First-principles data

Within r2SCAN+rVV10, a Pt (111) (Fm-3m)/Ti3AlC2 (0001) (P6_3/mmc) junction is found to have a work of separation of 6.09 J/m², a shortest distance across of 2.48 Å and a contact potential of 0.99 eV. Cd_Ga in Y2Zn4GaAl3 in P-4m2 (1 in every 4 substituted) was studied in BLYP (remark: doubtful: it includes the strain energy of another functional's geometry), where its substitution energy equals 0.22 eV. Mg2Hg3Se3Te2 in R3m was studied in PET-OMAD-S+D3(BJ) (machine-learned potential) (remark: without LO-TO splitting), where its highest zone-center phonon equals 311 cm-1. Within SevenNet-0 (machine-learned potential), Ti2Al2C3 in C2/m (+4.5% shear strain between [001] and [010]) is found to have an energy relative to the unstrained cell of 6.618 meV/atom and a shear stress of 4.020 GPa. Ca2Cu3Si in Cm was studied in r2SCAN (remark: metallic, and in good metals electrons carry most of the heat), where its bulk over shear modulus equals 1.86, its longitudinal sound speed equals 4.93 km/s, its transverse sound speed equals 2.76 km/s, its mean sound speed equals 3.07 km/s, its Debye temperature equals 347 K and its minimum lattice thermal conductivity equals 0.84 W/(m K). Hole-type charge carriers in SrCa2Te3 in Immm was studied in r2SCAN+SOC, where its Seebeck coefficient at 300 K (doping 1e+18 per cm³) equals 453 μV/K, its Seebeck coefficient at 300 K (doping 1e+19 per cm³) equals 260 μV/K, its Seebeck coefficient at 300 K (doping 1e+20 per cm³) equals 97 μV/K and its Seebeck coefficient at 300 K (doping 1e+21 per cm³) equals 26 μV/K. Cs4AtCl3 in Cmmm was studied in r2SCAN+rVV10, where its field gradient Vzz (At) equals 3.46 ×10²¹ V/m² and its field gradient's asymmetry (At) equals 0.71. Within HSE06, a substitutional erbium impurity at the copper site in orthorhombic Cu3PSe2S2 in Pmn2_1 (site 2a at 0 0.17 0) (remark: further charges may be stable; 4f levels left out) is found to have a transition level above valence band (+2/+1) of 0.74 eV, a transition level below conduction band (+2/+1) of 0.83 eV, a transition level above valence band (+1/0) of 0.77 eV and a transition level below conduction band (+1/0) of 0.80 eV. Within r2SCAN, H_i–Sn_C in diamond (carbon) is found to have a binding energy (positive if they attract) (Sn_C(0) + H_i(+1) → Sn_C–H_i(+1)) of 0.95 eV, a binding energy (positive if they attract) (Sn_C(0) + H_i(0) → Sn_C–H_i(0)) of -0.27 eV and a binding energy (positive if they attract) (Sn_C(0) + H_i(-1) → Sn_C–H_i(-1)) of -0.15 eV. Within r2SCAN+rVV10, HfTaTe4 in P2/m is found to have a colour CIELAB (L*) of 59, a colour CIELAB (a*) of 9, a colour CIELAB (b*) of -1 and a colour CIELAB (C*) of 9. NaTlBaCl6 in P312 was studied in r2SCAN+rVV10, where its electron mass (in the ab plane) equals 1.2 m_e and its electron mass (along c) equals 0.83 m_e. Within r2SCAN, URh6In in P4/mmm is found to have a unscreened plasma energy of free electrons of 4.36 eV, a least unscreened plasma energy over polarisations of 4.24 eV, a lowest plasmon of 11.25 eV, a plasmonic quality −ε1/ε2 at 633 nm of 0.05, a sunlight absorbed by an opaque piece of 34 % and a daylight through a 10 nm film of 13 %. CsEuW2O8 in C2/c was studied in r2SCAN, where its hole mass (at 7° from the normal to the ab plane) equals 2.6 m_e, its hole mass (along b) equals 6.2 m_e and its hole mass (at 7° from a) equals 9.2 m_e. Within PBEsol, Ga4SnBi2Se in I-42m is found to have a formation energy of -0.06 eV/atom. half-Heusler hafnium nickel tin in F-43m was studied in HSE06+D3, where its magnetic moment equals 0.00 μB/atom. Within r2SCAN+U, TlCoSbF6 in P3 is found to have a magnetisation of 0.23 T. Nb2Rh3Pt in Cmmm was studied in r2SCAN, where its permittivity at 633 nm (ε1) equals 3.0 and its permittivity at 633 nm (ε2) equals 40. CuAmOTe in P4/nmm was studied in r2SCAN, where its volume equals 19.7 Å³/atom. Within r2SCAN+U, Co2Mn3O8(110) surface in Pmn2_1 (O termination above Mn (out of MnO), O (out of MnO2), MnO (out of MnO2), O (out of MnO), O and MnO, from the bulk band edges) is found to have a surface electron affinity of 5.10 eV. Within r2SCAN+DMFT at 600 K with a fixed double counting, paramagnetic, TiTaMo in C2/m is found to have a paramagnet's gap by DMFT of 0.0 eV, a mass enhancement by DMFT of 1.09, an electronic heat capacity coefficient γ by DMFT, per formula unit of 6.7 mJ/(mol K²), a largest instantaneous local moment along one axis by DMFT of 1.69 μB and a paramagnet's largest lasting local moment along one axis by DMFT of 0.12 μB. Within PBEsol+DMFT, Ir3TiAl4 in P2/m (constrained to the Ir3CuAl4 lattice) is found to have a largest lasting moment of a d shell in the paramagnet of 0.141 μB, a largest instantaneous moment of a d shell of 1.576 μB and a mass enhancement of the quasiparticles of 1.067. F_S in MgZnSeS in R3m was studied in r2SCAN with HSE06 band edges (remark: further charges may be stable), where its transition level above valence band (+1/-1) equals 2.47 eV and its transition level below conduction band (+1/-1) equals 0.55 eV. Within r2SCAN+D3(BJ), Rb_Ba in BaSbSe2F in P2_1/c (1 in every 8 substituted) is found to have a substitution energy of 4.07 eV. Within GW (G0W0 from r2SCAN), Sn2Ge3SeTe4 in Imm2 (remark: doubtful: the gap is so narrow that the bands may be crossed or inverted) is found to have a calculated band gap of 0.11 eV. Mg5S4Se in I4/mmm was studied in LDA, where its hole mass (harmonic mean over directions) equals 0.457 m_e. Rb2YNpSe4 in P2/m was studied in HSE06, where its calculated band gap equals 1.60 eV. Within WC, Ru2AlSn in P4/mmm is found to have a density of states within about 0.4 eV of the Fermi level of 0.512 states/eV per atom. amorphous Si63Ca14Zn12Zr11 oxide was studied in r2SCAN+rVV10 (remark: a learned potential made the glass; this method failed its lab check; its conductivities tend to be low), where its Allen-Feldman thermal conductivity (600 K) equals 0.870 W/(m K). GaGeSe(0001) surface in R-3m was studied in r2SCAN+D4, where its surface ionization energy equals 5.15 eV. Within r2SCAN, CrLi8 in I4/mmm is found to have a lowest optical phonon at the zone centre (negative if imaginary) of 136.3 cm⁻¹. Within r2SCAN, C_i in amorphous O45.45Hf18.18Si18.18N18.18 (site average, EF − EV = 0, C reference: graphite) (remark: the same calculation in HSE06 failed its lab check in oxides; a learned potential made the glass) is found to have a formation energy (charge -3) of 10.64 eV. Within r2SCAN with HSE06 band edges, Sr on In's site in bixbyite In2O3 in Ia-3 (site 8a at 0 0 0) is found to have a zero phonon line (electron capture at charge 0) of 1.68 eV, a relaxation energy (electron capture at charge 0) of 0.85 eV, a mean phonon energy (electron capture at charge 0) of 50 meV, a lower bound on the Huang Rhys factor (electron capture at charge 0) of 17.2, a classical barrier to nonradiative capture (electron capture at charge 0) of 0.20 eV and an emission peak if radiative (electron capture at charge 0) of 0.83 eV.